Computed values

## Mg₂ZnP₂ (Ibca)
HSE06 hybrid DFT results
theoretical least direct gap: 1.91 eV